Calculated properties

Ca3Ac2Sb3O14 in C2/m by HSE -> calculated spin-resolved band gap (one channel) 4.14 eV
Fr2Cu2VTe4 in C222, #21 by HSE -> calculated spin-resolved band gap (one channel) 2.07 eV
Cu3MnSe4 in P-43m by HSE -> calculated spin-resolved band gap (one channel) 3.04 eV